DFT results

Formula  Space group  Functional  Remark  Result
C14H12Cl6Si2  P-1  r2SCAN+D3(BJ)  -  volume of the unit cell (Z = 1) 447.7 Å³
rhombohedral ZrTaCSi  R3m  MACE-MPA-0 (machine-learned potential)  -  cell volume (hexagonal axes) 180.3 Å³; number of formula units Z 3
Cu5Al4  I4/mmm  r2SCAN meta-GGA  -  cell volume 231.7 Å³; number of formula units Z 2
tetragonal Ag2Cu3  I4/mmm  PET-MAD-S 1.6 (machine-learned potential)  -  unit-cell volume (Z = 2) 138.4 Å³
monoclinic Ba2LaTaO6  C2/m  r2SCAN+D3(BJ)  -  unit cell volume 321.0 Å³; number of formula units Z 2; volume per atom 16.05 Å³
tetragonal CaHf4Pd3  P4/mmm  r2SCAN meta-GGA  -  unit cell volume (8 atoms) 159.6 Å³
Fe2Mn5CoAl4  I4mm  DFT (PBEsol)  doubtful  conventional cell volume 282.0 Å³; number of formula units Z 2
orthorhombic BaAg2MnTe4  I222  r2SCAN meta-GGA  -  unit cell volume 512.4 Å³; number of formula units Z 2